First-principles data

CaCu₄Ga₈ intermetallic (space group #139) by r2SCAN => interband ε2 (0.5 eV) 104, interband ε2 (0.75 eV) 72, interband ε2 (1 eV) 62, interband ε2 (1.25 eV) 63, interband ε2 (1.5 eV) 58, interband ε2 (2 eV) 32
Zn₂MnTeO₆ (space group #15) by HSE06 => sizes of the largest moments within atomic spheres (Mn) 4.21 μB
CaIn2Bi5 (space group I4/mmm) by r2SCAN+rVV10 => states at the Fermi level 0.63 per eV per atom
tetragonal FeF₂ (101)/orthorhombic SnS (100) heterostructure by r2SCAN+rVV10 with HSE06 band edges => valence offset (film less substrate) -1.16 eV, conduction offset (film less substrate) 1.32 eV